PET-OMAD-S+D3(BJ) (machine-learned potential) predicts that Ga4AlP2As3 [No. 8] has a unit-cell volume of 420.8 Å³ and a number of formula units Z of 2.
r2SCAN meta-GGA predicts that NaGeTaO5 [C2/c] has a unit-cell volume (32 atoms) of 410.6 Å³.
vdW-DF3-opt2 gives Pb2TeI2 [No. 166] a unit-cell volume (hexagonal axes) of 585.6 Å³ and a number of atoms in the cell of 15.
r2SCAN meta-GGA predicts that CdHgO2 [P4/nmm] has a unit-cell volume of 109.7 Å³ and a number of formula units Z of 2.